Calculated properties

| Compound | Symmetry | Case | Theory | Result |
|---|---|---|---|---|
| ordered Ba<sub>0.5</sub>Sr<sub>0.5</sub>Cd<sub>2</sub> | F-43m, no. 216 | - | AM05 | calculated band gap 0.00 eV |
| RuGaCa<sub>2</sub>O<sub>6</sub> | P2<sub>1</sub>/c, no. 14 | at a temperature of 600 K | DFT (r2SCAN) | lattice thermal conductivity within one 100 nm grain (a) 3.1 W/(m K); lattice thermal conductivity within one 100 nm grain (b) 3.1 W/(m K); lattice thermal conductivity within one 100 nm grain (c) 3.3 W/(m K) |
| ordered Y<sub>3</sub>In<sub>0.5</sub>Al<sub>0.5</sub> | P4/mmm, no. 123 | - | DFT (r2SCAN) | quadrupole coupling size (Al) 0.673 MHz; highest NQR line (Al) 0.202 MHz |
| anorthite (CAS2) | P-1, no. 2 | electron transport | r²SCAN with spin–orbit coupling | Seebeck coefficient at 600 K (doping 1e+18 per cm³) -487 μV/K; Seebeck coefficient at 600 K (doping 1e+19 per cm³) -292 μV/K; Seebeck coefficient at 600 K (doping 1e+20 per cm³) -119 μV/K |